DFT results

## Mg2TaN3 (Cmc2_1)
r2SCAN meta-GGA results
phonon contribution to the entropy (T = 50 K): 5.4 J/(mol K)
phonon contribution to the entropy (T = 100 K): 21.6 J/(mol K)
phonon contribution to the entropy (T = 200 K): 61.8 J/(mol K)
phonon contribution to the entropy (T = 298 K): 99.6 J/(mol K)
phonon contribution to the entropy (T = 600 K): 186.0 J/(mol K)
phonon contribution to the entropy (T = 1000 K): 257.4 J/(mol K)

## HgC4N2H4Cl2 (C2/m)
r2SCAN+rVV10 results
phonon contribution to the entropy (T = 50 K): 40 J/(mol K)
phonon contribution to the entropy (T = 100 K): 94 J/(mol K)
phonon contribution to the entropy (T = 200 K): 173 J/(mol K)
phonon contribution to the entropy (T = 298 K): 230 J/(mol K)
phonon contribution to the entropy (T = 600 K): 364 J/(mol K)
phonon contribution to the entropy (T = 1000 K): 490 J/(mol K)

## Sc3Ir4Sn (R-3m)
r2SCAN meta-GGA results
phonon contribution to the entropy (T = 50 K): 29.6 J/(mol K)
phonon contribution to the entropy (T = 100 K): 96.0 J/(mol K)
phonon contribution to the entropy (T = 200 K): 202.4 J/(mol K)
phonon contribution to the entropy (T = 298 K): 275.2 J/(mol K)
phonon contribution to the entropy (T = 600 K): 410.4 J/(mol K)
phonon contribution to the entropy (T = 1000 K): 511.2 J/(mol K)

## CaVF6 (P-1)
r2SCAN+U results
phonon contribution to the entropy (T = 50 K): 24.8 J/(mol K)
phonon contribution to the entropy (T = 100 K): 67.2 J/(mol K)
phonon contribution to the entropy (T = 200 K): 145.6 J/(mol K)
phonon contribution to the entropy (T = 298 K): 207.2 J/(mol K)
phonon contribution to the entropy (T = 600 K): 332.8 J/(mol K)
phonon contribution to the entropy (T = 1000 K): 431.2 J/(mol K)

## BaSr3Bi2O (I4mm)
r2SCAN+rVV10 results
phonon contribution to the entropy (T = 50 K): 55.3 J/(mol K)
phonon contribution to the entropy (T = 100 K): 134.4 J/(mol K)
phonon contribution to the entropy (T = 200 K): 238.7 J/(mol K)
phonon contribution to the entropy (T = 298 K): 304.5 J/(mol K)
phonon contribution to the entropy (T = 600 K): 424.2 J/(mol K)
phonon contribution to the entropy (T = 1000 K): 513.1 J/(mol K)

## corundum-type chromium(III) oxide (Cr2O3)
r2SCAN+U results
phonon contribution to the entropy (T = 50 K): 1.0 J/(mol K)
phonon contribution to the entropy (T = 100 K): 8.5 J/(mol K)
phonon contribution to the entropy (T = 200 K): 36.5 J/(mol K)
phonon contribution to the entropy (T = 298 K): 66.5 J/(mol K)
phonon contribution to the entropy (T = 600 K): 138.5 J/(mol K)
phonon contribution to the entropy (T = 1000 K): 198.5 J/(mol K)
experiment: standard entropy = 81 J/(mol K) (trigonal)

## Zn2GaV3O8 (R-3)
r2SCAN+U results
phonon contribution to the entropy (T = 50 K): 8 J/(mol K)
phonon contribution to the entropy (T = 100 K): 45 J/(mol K)
phonon contribution to the entropy (T = 200 K): 141 J/(mol K)
phonon contribution to the entropy (T = 298 K): 234 J/(mol K)
phonon contribution to the entropy (T = 600 K): 442 J/(mol K)
phonon contribution to the entropy (T = 1000 K): 612 J/(mol K)

## MnPt7 (Fm-3m)
r2SCAN meta-GGA results
phonon contribution to the entropy (T = 50 K): 40.8 J/(mol K)
phonon contribution to the entropy (T = 100 K): 122.4 J/(mol K)
phonon contribution to the entropy (T = 200 K): 240.8 J/(mol K)
phonon contribution to the entropy (T = 298 K): 316.8 J/(mol K)
phonon contribution to the entropy (T = 600 K): 453.6 J/(mol K)
phonon contribution to the entropy (T = 1000 K): 555.2 J/(mol K)

## LiNdP4N8 (Pnma)
r2SCAN meta-GGA results
phonon contribution to the entropy (T = 50 K): 7 J/(mol K)
phonon contribution to the entropy (T = 100 K): 32 J/(mol K)
phonon contribution to the entropy (T = 200 K): 97 J/(mol K)
phonon contribution to the entropy (T = 298 K): 164 J/(mol K)
phonon contribution to the entropy (T = 600 K): 336 J/(mol K)
phonon contribution to the entropy (T = 1000 K): 494 J/(mol K)

## KBBF (KBe2(BO3)F2) (R-3c)
r2SCAN meta-GGA results
phonon contribution to the entropy (T = 50 K): 13.5 J/(mol K)
phonon contribution to the entropy (T = 100 K): 44.1 J/(mol K)
phonon contribution to the entropy (T = 200 K): 101.7 J/(mol K)
phonon contribution to the entropy (T = 298 K): 151.2 J/(mol K)
phonon contribution to the entropy (T = 600 K): 266.4 J/(mol K)
phonon contribution to the entropy (T = 1000 K): 369.0 J/(mol K)

## calcium diazenide (CaN2) (I4/mmm)
r2SCAN meta-GGA results
phonon contribution to the entropy (T = 50 K): 2.7 J/(mol K)
phonon contribution to the entropy (T = 100 K): 14.4 J/(mol K)
phonon contribution to the entropy (T = 200 K): 42.9 J/(mol K)
phonon contribution to the entropy (T = 298 K): 65.4 J/(mol K)
phonon contribution to the entropy (T = 600 K): 110.1 J/(mol K)
phonon contribution to the entropy (T = 1000 K): 146.1 J/(mol K)

## Ag2ScAlO4 (P-3m1)
r2SCAN meta-GGA results
phonon contribution to the entropy (T = 50 K): 16.0 J/(mol K)
phonon contribution to the entropy (T = 100 K): 48.0 J/(mol K)
phonon contribution to the entropy (T = 200 K): 112.0 J/(mol K)
phonon contribution to the entropy (T = 298 K): 167.2 J/(mol K)
phonon contribution to the entropy (T = 600 K): 288.8 J/(mol K)
phonon contribution to the entropy (T = 1000 K): 386.4 J/(mol K)

## In2CrF6 (P-1)
r2SCAN+U results
phonon contribution to the entropy (T = 50 K): 26.1 J/(mol K)
phonon contribution to the entropy (T = 100 K): 78.3 J/(mol K)
phonon contribution to the entropy (T = 200 K): 176.4 J/(mol K)
phonon contribution to the entropy (T = 298 K): 250.2 J/(mol K)
phonon contribution to the entropy (T = 600 K): 396.0 J/(mol K)
phonon contribution to the entropy (T = 1000 K): 508.5 J/(mol K)

## Cs2Ag2ThSe4 (C2/m)
r2SCAN+rVV10 results
phonon contribution to the entropy (T = 50 K): 83.7 J/(mol K)
phonon contribution to the entropy (T = 100 K): 193.5 J/(mol K)
phonon contribution to the entropy (T = 200 K): 333.0 J/(mol K)
phonon contribution to the entropy (T = 298 K): 419.4 J/(mol K)
phonon contribution to the entropy (T = 600 K): 575.1 J/(mol K)
phonon contribution to the entropy (T = 1000 K): 689.4 J/(mol K)

## In2CrVO6 (R3)
r2SCAN+U results
phonon contribution to the entropy (T = 50 K): 9 J/(mol K)
phonon contribution to the entropy (T = 100 K): 38 J/(mol K)
phonon contribution to the entropy (T = 200 K): 112 J/(mol K)
phonon contribution to the entropy (T = 298 K): 180 J/(mol K)
phonon contribution to the entropy (T = 600 K): 331 J/(mol K)
phonon contribution to the entropy (T = 1000 K): 453 J/(mol K)

## ScGaAl2S6 (C2/c)
r2SCAN meta-GGA results
phonon contribution to the entropy (T = 50 K): 23 J/(mol K)
phonon contribution to the entropy (T = 100 K): 78 J/(mol K)
phonon contribution to the entropy (T = 200 K): 184 J/(mol K)
phonon contribution to the entropy (T = 298 K): 266 J/(mol K)
phonon contribution to the entropy (T = 600 K): 427 J/(mol K)
phonon contribution to the entropy (T = 1000 K): 552 J/(mol K)

## Ba2(BO3)Br (P-3m1)
r2SCAN meta-GGA results
phonon contribution to the entropy (T = 50 K): 26.6 J/(mol K)
phonon contribution to the entropy (T = 100 K): 74.9 J/(mol K)
phonon contribution to the entropy (T = 200 K): 147.0 J/(mol K)
phonon contribution to the entropy (T = 298 K): 198.1 J/(mol K)
phonon contribution to the entropy (T = 600 K): 301.0 J/(mol K)
phonon contribution to the entropy (T = 1000 K): 384.3 J/(mol K)

## RbDy2CuSe4 (Cmcm)
r2SCAN+rVV10 results
phonon contribution to the entropy (T = 50 K): 48.0 J/(mol K)
phonon contribution to the entropy (T = 100 K): 132.0 J/(mol K)
phonon contribution to the entropy (T = 200 K): 251.2 J/(mol K)
phonon contribution to the entropy (T = 298 K): 326.4 J/(mol K)
phonon contribution to the entropy (T = 600 K): 464.0 J/(mol K)
phonon contribution to the entropy (T = 1000 K): 564.8 J/(mol K)

## SrP8N14 (Cmcm)
r2SCAN meta-GGA results
phonon contribution to the entropy (T = 50 K): 12 J/(mol K)
phonon contribution to the entropy (T = 100 K): 46 J/(mol K)
phonon contribution to the entropy (T = 200 K): 147 J/(mol K)
phonon contribution to the entropy (T = 298 K): 251 J/(mol K)
phonon contribution to the entropy (T = 600 K): 527 J/(mol K)
phonon contribution to the entropy (T = 1000 K): 782 J/(mol K)

## Mn3SnC (Pm-3m)
r2SCAN meta-GGA results
phonon contribution to the entropy (T = 50 K): 10.5 J/(mol K)
phonon contribution to the entropy (T = 100 K): 42.0 J/(mol K)
phonon contribution to the entropy (T = 200 K): 98.0 J/(mol K)
phonon contribution to the entropy (T = 298 K): 139.5 J/(mol K)
phonon contribution to the entropy (T = 600 K): 220.0 J/(mol K)
phonon contribution to the entropy (T = 1000 K): 282.0 J/(mol K)

## SrScIrO6 (P312)
r2SCAN meta-GGA results
phonon contribution to the entropy (T = 50 K): 18.9 J/(mol K)
phonon contribution to the entropy (T = 100 K): 56.7 J/(mol K)
phonon contribution to the entropy (T = 200 K): 132.3 J/(mol K)
phonon contribution to the entropy (T = 298 K): 195.3 J/(mol K)
phonon contribution to the entropy (T = 600 K): 331.2 J/(mol K)
phonon contribution to the entropy (T = 1000 K): 441.0 J/(mol K)

## BaMgSe2 (Pnma)
r2SCAN+rVV10 results
phonon contribution to the entropy (T = 50 K): 21.6 J/(mol K)
phonon contribution to the entropy (T = 100 K): 61.6 J/(mol K)
phonon contribution to the entropy (T = 200 K): 118.8 J/(mol K)
phonon contribution to the entropy (T = 298 K): 156.4 J/(mol K)
phonon contribution to the entropy (T = 600 K): 224.4 J/(mol K)
phonon contribution to the entropy (T = 1000 K): 274.8 J/(mol K)

## CoTa2F12 (P-1)
r2SCAN+U+rVV10 results
phonon contribution to the entropy (T = 50 K): 45 J/(mol K)
phonon contribution to the entropy (T = 100 K): 126 J/(mol K)
phonon contribution to the entropy (T = 200 K): 273 J/(mol K)
phonon contribution to the entropy (T = 298 K): 386 J/(mol K)
phonon contribution to the entropy (T = 600 K): 618 J/(mol K)
phonon contribution to the entropy (T = 1000 K): 801 J/(mol K)

## RbZnBP2O8 (P-1)
r2SCAN meta-GGA results
phonon contribution to the entropy (T = 50 K): 29 J/(mol K)
phonon contribution to the entropy (T = 100 K): 75 J/(mol K)
phonon contribution to the entropy (T = 200 K): 160 J/(mol K)
phonon contribution to the entropy (T = 298 K): 230 J/(mol K)
phonon contribution to the entropy (T = 600 K): 399 J/(mol K)
phonon contribution to the entropy (T = 1000 K): 547 J/(mol K)

## hcp aluminum (Al) (P6_3/mmc)
r2SCAN meta-GGA results
phonon contribution to the entropy (T = 50 K): 1.1 J/(mol K)
phonon contribution to the entropy (T = 100 K): 6.0 J/(mol K)
phonon contribution to the entropy (T = 200 K): 17.3 J/(mol K)
phonon contribution to the entropy (T = 298 K): 25.8 J/(mol K)
phonon contribution to the entropy (T = 600 K): 42.3 J/(mol K)
phonon contribution to the entropy (T = 1000 K): 54.9 J/(mol K)
experiment: Al (Fm-3m): standard entropy = 28.3 J/(mol K) (298.15 K)

## pyrochlore terbium titanate (Tb2Ti2O7)
r2SCAN meta-GGA results
phonon contribution to the entropy (T = 50 K): 30 J/(mol K)
phonon contribution to the entropy (T = 100 K): 74 J/(mol K)
phonon contribution to the entropy (T = 200 K): 165 J/(mol K)
phonon contribution to the entropy (T = 298 K): 242 J/(mol K)
phonon contribution to the entropy (T = 600 K): 409 J/(mol K)
phonon contribution to the entropy (T = 1000 K): 543 J/(mol K)

## Ag6SiF12 (R-3)
r2SCAN meta-GGA results
phonon contribution to the entropy (T = 50 K): 118 J/(mol K)
phonon contribution to the entropy (T = 100 K): 264 J/(mol K)
phonon contribution to the entropy (T = 200 K): 483 J/(mol K)
phonon contribution to the entropy (T = 298 K): 640 J/(mol K)
phonon contribution to the entropy (T = 600 K): 948 J/(mol K)
phonon contribution to the entropy (T = 1000 K): 1184 J/(mol K)

## YIrSn (Pnma)
r2SCAN meta-GGA results
phonon contribution to the entropy (T = 50 K): 16.2 J/(mol K)
phonon contribution to the entropy (T = 100 K): 47.1 J/(mol K)
phonon contribution to the entropy (T = 200 K): 91.5 J/(mol K)
phonon contribution to the entropy (T = 298 K): 120.0 J/(mol K)
phonon contribution to the entropy (T = 600 K): 171.3 J/(mol K)
phonon contribution to the entropy (T = 1000 K): 209.4 J/(mol K)

## gallium monoxide (GaO) (Immm)
r2SCAN meta-GGA results
phonon contribution to the entropy (T = 50 K): 2.6 J/(mol K)
phonon contribution to the entropy (T = 100 K): 10.2 J/(mol K)
phonon contribution to the entropy (T = 200 K): 27.2 J/(mol K)
phonon contribution to the entropy (T = 298 K): 41.6 J/(mol K)
phonon contribution to the entropy (T = 600 K): 72.4 J/(mol K)
phonon contribution to the entropy (T = 1000 K): 96.8 J/(mol K)

## KSrPS4 (Pnma)
r2SCAN+rVV10 results
phonon contribution to the entropy (T = 50 K): 33.6 J/(mol K)
phonon contribution to the entropy (T = 100 K): 86.8 J/(mol K)
phonon contribution to the entropy (T = 200 K): 169.4 J/(mol K)
phonon contribution to the entropy (T = 298 K): 227.5 J/(mol K)
phonon contribution to the entropy (T = 600 K): 341.6 J/(mol K)
phonon contribution to the entropy (T = 1000 K): 428.4 J/(mol K)

## BeSiAsP (Cc)
r2SCAN meta-GGA results
phonon contribution to the entropy (T = 50 K): 3.6 J/(mol K)
phonon contribution to the entropy (T = 100 K): 17.2 J/(mol K)
phonon contribution to the entropy (T = 200 K): 48.8 J/(mol K)
phonon contribution to the entropy (T = 298 K): 76.8 J/(mol K)
phonon contribution to the entropy (T = 600 K): 137.6 J/(mol K)
phonon contribution to the entropy (T = 1000 K): 186.4 J/(mol K)

## olivine-type Mg2SiS4
r2SCAN meta-GGA results
phonon contribution to the entropy (T = 50 K): 9.1 J/(mol K)
phonon contribution to the entropy (T = 100 K): 40.6 J/(mol K)
phonon contribution to the entropy (T = 200 K): 111.3 J/(mol K)
phonon contribution to the entropy (T = 298 K): 167.3 J/(mol K)
phonon contribution to the entropy (T = 600 K): 279.3 J/(mol K)
phonon contribution to the entropy (T = 1000 K): 366.1 J/(mol K)